bismuth tin selenide (BiSnSe) (space group R3m, no. 160) | r²SCAN+rVV10 | states at the Fermi level per eV per atom of its element (Bi 6s) 0.008 | states at the Fermi level per eV per atom of its element (Bi 6p) 0.12 | states at the Fermi level per eV per atom of its element (Sn 5s) 0.026 | states at the Fermi level per eV per atom of its element (Sn 5p) 0.069 | states at the Fermi level per eV per atom of its element (Se 4p) 0.067
dysprosium iron germanide (DyFe₄Ge₂) (space group P4₂/mnm, no. 136) | r2SCAN | states at the Fermi level per eV per atom of its element (Dy 5d) 0.36 | states at the Fermi level per eV per atom of its element (Fe 3d) 0.56 | states at the Fermi level per eV per atom of its element (Ge 4s) 0.021 | states at the Fermi level per eV per atom of its element (Ge 4p) 0.32